Calculations on lanthanum cobalt ruthenium oxide (LaCoRuO6) (space group P312, #149) with r2SCAN+U yield a wavelength (dip in reflectance) of 560 nm and a reflectance (dip in reflectance) of 18 %.

With DFT (r2SCAN), we obtain for Er3Co4Ga4 intermetallic (space group I-43m, #217) a formation energy of -0.41 eV per atom.

With DFT (r2SCAN), we obtain for Ag2Cr2AsS6 (space group C2/m, #12) a distance to the next valence band of its spin of 0.30 eV.

Calculations on KGa6 (space group Pm-3m) with vdW-DF2 yield a density of states within about 0.2 eV of the Fermi level of 0.483 states/eV per atom.